* Ca2MgGa2 (space group No. 12): DFT (r2SCAN) magnesium electric field gradient (Vzz) -0.51 ×10²¹ V/m², Mg quadrupolar asymmetry parameter ηQ 0.55, Mg quadrupolar coupling constant CQ (absolute value) 2.44 MHz, maximum magnesium nuclear quadrupole resonance (NQR) frequency 0.694 MHz
* CuCoMnTe3 (space group No. 11): r2SCAN+rVV10 copper electric field gradient (Vzz) 0.90 ×10²¹ V/m², Cu quadrupolar asymmetry parameter ηQ 0.93, Cu quadrupolar coupling constant CQ (absolute value) 4.78 MHz, maximum copper nuclear quadrupole resonance (NQR) frequency 2.71 MHz, cobalt electric field gradient (Vzz) 3.74 ×10²¹ V/m², Co quadrupolar asymmetry parameter ηQ 0.50
* YSc4Ni5 (space group P4/mmm): DFT (r2SCAN) yttrium electric field gradient (Vzz) -7.22 ×10²¹ V/m², Y quadrupolar asymmetry parameter ηQ 0.00
* Li4Y3UTe8 (space group No. 166): r2SCAN+rVV10 yttrium electric field gradient (Vzz) -0.46 ×10²¹ V/m², Y quadrupolar asymmetry parameter ηQ 0.24